{"compound": "Ge1 O12 P3 Ta1", "space_group": "R3c", "method": "r2SCAN", "highest frozen-ion linear electro-optic coefficient [pm/V]": 0.99}